DFT results

tetragonal BaMg2Cu2 in I4/mmm; optB88-vdW; cell volume (10 atoms) 235.5 Å³
SrRhCoSnSi in Imm2; TM; cell volume V (10 atoms) 189.0 Å³
PbMg4SSe4 in R3m; MACE-MPA-0 (machine-learned potential); cell volume (hexagonal axes) 660.5 Å³; number of formula units Z 3
alpha-SnS in Pnma; GGA-PBEsol (remark: doubtful: it relaxed to a cell whose proportions differ from the given one's by over 8%); conventional cell volume (Z = 4) 187.9 Å³
rhombohedral Mn3Co4Ge in R-3m; r²SCAN; unit cell volume (hexagonal axes) 275.5 Å³; number of atoms in the cell 24
tetragonal LiCoO2 in P4/mmm; GGA-PBE; cell volume 32.87 Å³; number of atoms in the cell 4
monoclinic LaYSbSe in P2/m; PET-OMat-S (machine-learned potential); unit cell volume 235.6 Å³; number of atoms in the cell 8
cubic HfRuNiAl in F-43m; LDA; conventional cell volume (Z = 4) 224.5 Å³; volume per atom 14.03 Å³
orthorhombic ThReB4 in Cmmm; r²SCAN; cell volume (24 atoms) 267.6 Å³; volume per atom 11.15 Å³
Ca2O in R-3m; PBE+D3(BJ); unit cell volume (hexagonal axes, Z = 3) 188.9 Å³; volume per atom 20.99 Å³
cubic GaSb; SOGGA; volume of the unit cell (Z = 4) 225.3 Å³
tetragonal PtS; PET-OMat-S (machine-learned potential); cell volume V 76.06 Å³; number of atoms in the cell 4
Ta4Mo3 in C2/m; EAM (force field); volume of the conventional unit cell 236.7 Å³; number of formula units Z 2
hexagonal TaSn in P6/mmm; r²SCAN; cell volume V (Z = 3) 138.2 Å³; volume per atom 23.04 Å³
B2 AlPt; optB88-vdW; unit cell volume 29.61 Å³; number of formula units Z 1
tetragonal Fe7Ru3PdNi3 in P4mm; r²SCAN (remark: doubtful); unit cell volume (14 atoms) 172.1 Å³; volume per atom 12.29 Å³
monoclinic C3H3IN2O3 in P2_1/m; HSE06+D3(BJ); unit cell volume 317.4 Å³; number of formula units Z 2
hexagonal NiSb; OFR2; unit-cell volume (4 atoms) 67.72 Å³
trigonal Cs3KZn2Cl8 in P-3m1; r2SCAN+rVV10; volume of the conventional unit cell (14 atoms) 455.1 Å³
GeTa4C4Sn in P3m1; MACE-MPA-0 (machine-learned potential); volume of the unit cell 156.3 Å³; number of formula units Z 1
orthorhombic Ba3ZnO4 in Cmmm; r²SCAN; volume of the unit cell 308.7 Å³; number of atoms in the cell 16; volume per atom 19.29 Å³
tetragonal La2Pt4GaAl3 in P-4m2; GGA-PBEsol; unit-cell volume 190.9 Å³; number of atoms in the cell 10
tetragonal BaZn2As2; r2SCAN+rVV10; unit-cell volume 226.4 Å³; number of formula units Z 2; volume per atom 22.64 Å³
tetragonal LaZn3Ga in I4mm; GGA-PBEsol; volume of the conventional unit cell 188.6 Å³; number of formula units Z 2